| compound | space group | functional | Re εr at 633 nm wavelength | imaginary permittivity ε″ at 633 nm |
|---|---|---|---|---|
| In2 O7 Rh2 | Fd-3m | r2SCAN | 6.6 | 1.3 |
| Eu1 Gd1 H4 | P4/mmm | r2SCAN | 1.5 | 3.0 |
| Ag1 Rh1 Sc2 | P4/mmm | r2SCAN | -3.2 | 8.2 |
| Au3 Pd2 Sr3 | Cmcm | r2SCAN | -2.3 | 11 |
| C1 Rh1 Zr3 | Cmcm | r2SCAN | -0.86 | 19 |
| Au1 Ca1 Mg1 Zn1 | F-43m | r2SCAN | -17 | 5.1 |
| La6 Rh1 Se5 | C2/m | r2SCAN+rVV10 | 1.4 | 4.6 |
| Au2 Ni3 Sn2 | R-3m | r2SCAN | -3.2 | 12 |
| Ag1 Au4 Sr1 | F-43m | r2SCAN | -9.3 | 11 |
| Al1 Au5 Ga1 | Imma | r2SCAN | -21 | 13 |
| C6 Nb1 Sc3 Ta2 | C2/m | r2SCAN | 3.4 | 16 |
| N1 Pt1 Ti3 | R-3c | r2SCAN | 3.8 | 18 |
| Sc2Pd3Sn | P-3m1 | r2SCAN | -1.3 | 10 |
| Ir3 Mg1 V2 | P4/mmm | r2SCAN | 0.75 | 29 |
| Ga4 La3 Y1 | P4/mmm | r2SCAN | -6.1 | 26 |
| La4 Si1 Zn3 | P4/mmm | r2SCAN | -3.4 | 22 |
| Ir1 La4 Rh1 Te2 | P2/m | r2SCAN+rVV10 | 13 | 7.5 |
| Au2 Pd5 Sc1 | Pbam | r2SCAN | -5.1 | 22 |
| As4 P1 S3 Y8 | R-3m | r2SCAN | 5.9 | 2.9 |
| HfCu2Zn2 | Pmmn | r2SCAN | -7.5 | 12 |
| Ag2 Al1 Mg1 | P4/mmm | r2SCAN | -13 | 31 |
| B2 Co1 Ir1 Sc1 | I-4m2 | r2SCAN | 7.2 | 20 |
| Sc1 Ti2 V1 | P4/mmm | r2SCAN | 6.8 | 20 |
| Ge2 Rh5 Si1 | Pbam | r2SCAN | 0.56 | 27 |
| Ag1 Al4 Rh1 Y2 | Amm2 | r2SCAN | -3.2 | 19 |
| C4 Sc1 Ta2 Zr1 | I4/mmm | r2SCAN | 7.6 | 12 |
| BaPtCuZn | R3m | r2SCAN | -5.3 | 11 |
| Rh4Cu3 | I4/mmm | r2SCAN | -19 | 29 |
| Au5 Ga2 La1 Sn1 | P4/mmm | r2SCAN | -2.5 | 18 |
| Ca2Pt3Al | R-3m | r2SCAN | -9.7 | 20 |
| Ca1 Sb1 Sn2 | P4/mmm | r2SCAN+rVV10 | -25 | 21 |
| Y6P2NS3 | C2/m | r2SCAN | 0.11 | 1.8 |